With PBEsol, we obtain for Au4In2Sn3BiSb2 in I-42m, no. 121 a cell volume of 603.9 Å³ and a number of atoms in the cell of 24.